DFT results

* Bi3RuO7 [C2221]: r²SCAN atomic volume 14.2 Å3/atom
* monoclinic Sr₃Pt₂Ge₄ [C2/m]: r²SCAN resistivity × MFP, worst axis 188 ×10⁻¹⁶ Ω m²